[HSE] Cu₅LaBa₂S₆ (space group C2/m), Sb substituting for S (3-fold site), 1 in 12: theoretical largest eigenvalue gap in the neighborhood of the Fermi level = 1.074 eV, theoretical energy gap between occupied and unoccupied states = 0.000 eV
[r²SCAN+rVV10] HgLiNaBr₄ (space group Imma): avg. Bader charge (Na) = 0.86 e, avg. Bader charge (Li) = 0.91 e, avg. Bader charge (Hg) = 0.75 e, avg. Bader charge (Br) = -0.63 e